Crystal  Symmetry  Theory  Bulk modulus [GPa]  observed
orthorhombic Ba2HoCu3O7  Pmmm, no. 47  DFT (r2SCAN)  128  bulk modulus 167 GPa (powder, oxygen-deficient O7-δ, high-pressure X-ray diffraction)